When La2Ir5Cu5 [Pmmm] is calculated with DFT (r2SCAN), the unit cell volume (12 atoms) is 197.0 Å³ and the volume per atom is 16.42 Å³.
When ordered Sn0.5Ge0.25Si0.25 [P-4m2] is calculated with DFT (PBEsol), the unit cell volume (4 atoms) is 110.7 Å³.
We ran DFT (PBEsol) on Be2ZnBr6 [C222] and found that its unit cell volume (18 atoms) is 598.9 Å³.
We ran DFT (PBE) on Ge2SiC [P3m1] and found that its unit cell volume is 67.69 Å³, its number of atoms in the cell is 4 and its volume per atom is 16.92 Å³.
When B1 scandium monosulphide is calculated with PET-MAD-S 1.6 (machine-learned potential), the unit cell volume (Z = 4) is 141.6 Å³.
We ran r2SCAN+rVV10 on La6As3SeS2 [C2/m] and found that its unit cell volume is 667.7 Å³ and its number of formula units Z is 2.
We ran r2SCAN+rVV10 on SrMg(BF4)F3 [P21/m] and found that its unit cell volume (20 atoms) is 230.0 Å³.
We ran MACE-MPA-0 (machine-learned potential) on NiHf [P31m] and found that its unit cell volume (Z = 9) is 292.5 Å³ and its volume per atom is 16.25 Å³.
We ran MACE-MPA-0 (machine-learned potential) on Fe8Co4SiGe3 [P-43m] and found that its unit cell volume is 186.5 Å³ and its number of atoms in the cell is 16.
When HfTa4C5 [Immm] is calculated with MACE-MPA-0 (machine-learned potential), the unit cell volume is 227.6 Å³, the number of atoms in the cell is 20 and the volume per atom is 11.38 Å³.
We ran DFT (PBEsol) on La3Ni2Si2N3 [I4/mmm] and found that its unit cell volume (Z = 2) is 311.4 Å³.
When ordered MoAs0.5Sb0.5 [P-6m2] is calculated with PBEsol+SOC, the unit cell volume is 69.76 Å³ and the number of atoms in the cell is 4.